Within r²SCAN, Rb2TiO(P2O7) [Pnma, No. 62] is found to have a net magnetization of 0.00 μB/atom. Ni2FeSe3 [P21/m] was studied in r2SCAN+rVV10, where its net magnetization equals 0.41 μB/atom. Within r²SCAN, RuIr3O8 [Immm, No. 71] is found to have a net magnetization of 0.04 μB/atom. K5Ni2O4F [I4/mmm, No. 139] was studied in r2SCAN+U, where its net magnetization equals 0.00 μB/atom. NiGaP [F-43m] (on the lattice of NiAlP) was studied in r²SCAN, where its net magnetization equals 0.00 μB/atom. Ga2GeO5 [P-1, No. 2] was studied in r2SCAN+rVV10, where its net magnetization equals 0.00 μB/atom. Y4SbSe3 [I4/mmm, No. 139] was studied in r²SCAN, where its net magnetization equals 0.00 μB/atom. Cr3SeI6Br [P3m1] was studied in r2SCAN+U+rVV10, where its net magnetization equals 0.82 μB/atom.